First-principles data

r2SCAN with spin–orbit coupling predicts that electrons in CaNb2O4 (Pbcm) has a thermopower at 600 K for a doping level of 1e+18 cm⁻³ of -709 μV K⁻¹, a thermopower at 600 K for a doping level of 1e+19 cm⁻³ of -511 μV K⁻¹, a thermopower at 600 K for a doping level of 1e+20 cm⁻³ of -314 μV K⁻¹ and a thermopower at 600 K for a doping level of 1e+21 cm⁻³ of -130 μV K⁻¹.
HSE06 with spin–orbit coupling predicts that mobile electrons in Bi₃ScSe₆ (P2₁/m) has a thermopower at 600 K for a doping level of 1e+18 cm⁻³ of -500 μV K⁻¹, a thermopower at 600 K for a doping level of 1e+19 cm⁻³ of -357 μV K⁻¹, a thermopower at 600 K for a doping level of 1e+20 cm⁻³ of -168 μV K⁻¹ and a thermopower at 600 K for a doping level of 1e+21 cm⁻³ of -8 μV K⁻¹.
r2SCAN with spin–orbit coupling gives holes in MgSn(PO4)2 (C2/m) a thermopower at 600 K for a doping level of 1e+18 cm⁻³ of 761 μV K⁻¹, a thermopower at 600 K for a doping level of 1e+19 cm⁻³ of 563 μV K⁻¹, a thermopower at 600 K for a doping level of 1e+20 cm⁻³ of 365 μV K⁻¹ and a thermopower at 600 K for a doping level of 1e+21 cm⁻³ of 171 μV K⁻¹.
r2SCAN with spin–orbit coupling gives mobile electrons in BaSrMgSi₂O₇ (P2₁) a thermopower at 600 K for a doping level of 1e+18 cm⁻³ of -486 μV K⁻¹, a thermopower at 600 K for a doping level of 1e+19 cm⁻³ of -290 μV K⁻¹ and a thermopower at 600 K for a doping level of 1e+20 cm⁻³ of -118 μV K⁻¹.